* O7 P2 Ru1 (No. 2): r²SCAN net magnetic moment μ 0.00 Bohr magnetons per atom
* Cl2 O1 Tc1 (No. 12): r2SCAN+rVV10 net magnetic moment μ 0.00 Bohr magnetons per atom
* rubidium copper trichloride (No. 15): r2SCAN+rVV10 net magnetic moment μ 0.00 Bohr magnetons per atom
* lithium gadolinium molybdate (No. 13): r2SCAN+U (remark: the magnetic order is undecided) net magnetic moment μ 0.00 Bohr magnetons per atom